{"compound": "Ag4CrF7", "space_group": "P21", "method": "r²SCAN", "volume of the conventional unit cell (24 atoms) [Å³]": 335.3}
{"compound": "TlBa2TaO6", "space_group": "Fm-3m", "method": "r2SCAN+rVV10", "unit cell volume [Å³]": 593.2, "number of formula units Z": 4}
{"compound": "Si2GeSn", "space_group": "R3m", "method": "PET-MAD-S 1.6 (machine-learned potential)", "cell volume V (hexagonal axes) [Å³]": 292.6, "number of atoms in the cell": 12, "volume per atom [Å³]": 24.38}
{"compound": "chalcopyrite AgAlS2", "method": "HSE", "conventional cell volume [Å³]": 342.6, "number of atoms in the cell": 16}
{"compound": "Ga3PSb2", "space_group": "C222", "method": "LDA", "unit-cell volume (Z = 4) [Å³]": 596.2, "volume per atom [Å³]": 24.84}
{"compound": "GaAl5As6", "space_group": "Cm", "method": "PET-OMat-S (machine-learned potential)", "volume of the conventional unit cell (Z = 2) [Å³]": 566.1}
{"compound": "Ta2O5", "space_group": "I4/mmm", "method": "CHGNet 0.3.0 (machine-learned potential)", "unit cell volume [Å³]": 268.6, "number of formula units Z": 2}
{"compound": "Pr4CoCd", "space_group": "F-43m", "method": "GGA-PBE", "cell volume [Å³]": 2742, "number of atoms in the cell": 96}
{"compound": "SrLi2O2", "space_group": "I41/amd", "method": "rigid-ion Morse (force field)", "cell volume V (20 atoms) [Å³]": 277.5}
{"compound": "NpF3", "space_group": "P63/m", "method": "GGA-PBEsol", "cell volume V [Å³]": 124.0, "number of atoms in the cell": 8}
{"compound": "Mg3Sb2", "space_group": "P-3m1", "method": "vdW-DF-C09", "volume of the conventional unit cell (5 atoms) [Å³]": 131.6}
{"compound": "GeSiS2Se2", "space_group": "C2", "method": "HSE", "unit-cell volume [Å³]": 308.0, "number of atoms in the cell": 12, "volume per atom [Å³]": 25.67}
{"compound": "Mg5Rh2", "space_group": "P63/mmc", "method": "GGA-PBEsol", "unit-cell volume [Å³]": 502.3, "number of atoms in the cell": 28, "volume per atom [Å³]": 17.94}
{"compound": "SrLa2ZnO5", "space_group": "P4/mbm", "method": "r²SCAN", "cell volume V [Å³]": 271.6, "number of formula units Z": 2, "volume per atom [Å³]": 15.09}
{"compound": "SrCaSb4", "space_group": "P-1", "method": "HSE", "unit cell volume [Å³]": 369.1, "number of atoms in the cell": 12}
{"compound": "wurtzite CdS", "method": "r²SCAN", "conventional cell volume (Z = 2) [Å³]": 101.9, "volume per atom [Å³]": 25.47}